Within r2SCAN+rVV10, NaInGe2Cl6 in C2/c is found to have a theoretical VBM–CBM gap of 3.40 eV.
Mg3Pt6Co2Ni in C2/m was studied in DFT-PBEsol, where its average volume per atom equals 13.9 Å³ per atom.
YCu6Ga4 in P-6m2 was studied in DFT-r2SCAN, where its DOS at the Fermi level equals 0.31 per eV per atom.
Within DFT-r2SCAN, Ba3Ta6Si4O26 in P-62m is found to have a total magnetic moment per atom of 0.00 μ_B/atom.